| Formula | Symmetry | Functional | Result |
|---|---|---|---|
| Rb2MnGeI6 | P1, No. 1 | r²SCAN+U+rVV10 | magnitude of the spin contribution to the manganese magnetic moment in the presence of SOC 4.47 μB |
| KBiCuBr6 | C2, No. 5 | r²SCAN+rVV10 | magnitude of the spin contribution to the copper magnetic moment in the presence of SOC 0.52 μB |
| LuNi4Au | F-43m, No. 216 | r2SCAN | magnitude of the spin contribution to the nickel magnetic moment in the presence of SOC 0.30 μB; spin contribution to the total magnetic moment with SOC 0.98 μB per formula unit |
| NaIn2NpCl6 | C2/m, No. 12 | r²SCAN+rVV10 | magnitude of the spin contribution to the neptunium magnetic moment in the presence of SOC 3.54 μB; spin contribution to the total magnetic moment with SOC 3.88 μB per formula unit |
| Cr2TiTe4 | Cm, No. 8 | r2SCAN | magnitude of the spin contribution to the titanium magnetic moment in the presence of SOC 0.93 μB; magnitude of the spin contribution to the tellurium magnetic moment in the presence of SOC 0.15 μB; spin contribution to the total magnetic moment with SOC 8.04 μB per formula unit |
| Ra2PuN3 | Cmcm, No. 63 | r2SCAN | magnitude of the spin contribution to the plutonium magnetic moment in the presence of SOC 2.10 μB |
| Pb2MnSnBr8 | P2/m, No. 10 | r²SCAN+U+rVV10 | magnitude of the spin contribution to the manganese magnetic moment in the presence of SOC 4.56 μB |
| Na3InU3Se8 | R-3m, No. 166 | r²SCAN+rVV10 | magnitude of the spin contribution to the uranium magnetic moment in the presence of SOC 2.27 μB; spin contribution to the total magnetic moment with SOC 7.54 μB per formula unit |
| Ba2SrBiO6 | R-3 | r2SCAN | magnitude of the spin contribution to the oxygen magnetic moment in the presence of SOC 0.16 μB; spin contribution to the total magnetic moment with SOC 1.00 μB per formula unit |
| EuSnSbO6 | P312, No. 149 | r2SCAN | magnitude of the spin contribution to the europium magnetic moment in the presence of SOC 5.94 μB; spin contribution to the total magnetic moment with SOC 5.98 μB per formula unit |
| Sr2CrPuO6 | P-1 | r²SCAN+U | magnitude of the spin contribution to the chromium magnetic moment in the presence of SOC 2.40 μB; magnitude of the spin contribution to the plutonium magnetic moment in the presence of SOC 2.63 μB |
| Cs2KCmCl6 | Fm-3m, No. 225 | r²SCAN+rVV10 | magnitude of the Cm spin magnetic moment with spin-orbit coupling 6.48 μB; spin contribution to the total magnetic moment with SOC 6.83 μB per formula unit |
| Ac6MnGe2S14 | P3 | r²SCAN+rVV10 | magnitude of the spin contribution to the manganese magnetic moment in the presence of SOC 4.39 μB; spin contribution to the total magnetic moment with SOC 5.00 μB per formula unit |
| Hf2Fe3Al | P63/mmc | r2SCAN | magnitude of the spin contribution to the iron magnetic moment in the presence of SOC 2.21 μB |
| Sr2UHfP4 | P2/m, No. 10 | r2SCAN | magnitude of the spin contribution to the uranium magnetic moment in the presence of SOC 1.70 μB; spin contribution to the total magnetic moment with SOC 1.74 μB per formula unit |